Calculated properties

Lu(NH3)Br3 (space group P-1, No. 2)
functional: r2SCAN+rVV10
volume per atom: 20 Å³/atom